DFT results

[PET-MAD-S 1.6 (machine-learned potential)] V4NbZr3Ge4 (space group I4mm): unit cell volume (Z = 2) = 395.9 Å³
[SevenNet-0+D3(BJ) (machine-learned potential)] CuRbO (space group I4/mmm): cell volume (24 atoms) = 514.7 Å³
[PET-OMat-S (machine-learned potential)] AlCoF6 (space group R-3): unit cell volume (hexagonal axes, 24 atoms) = 286.3 Å³
[PBEsol] Hg2Cd2STe3 (space group P3m1): cell volume V = 255.5 Å³, number of formula units Z = 1
[PBEsol] RhNb (space group Pmma): unit cell volume = 184.0 Å³, number of formula units Z = 6
[r2SCAN+rVV10] Sn6InCd6Ag14GdTe14Se14 (space group P1): conventional cell volume = 1683 Å³, number of atoms in the cell = 56
[PBEsol] SnHfO4 (space group P21/m): conventional cell volume = 137.0 Å³, number of formula units Z = 2, volume per atom = 11.42 Å³
[r²SCAN] YScSe3 (space group P21/m): conventional cell volume (10 atoms) = 269.6 Å³, volume per atom = 26.96 Å³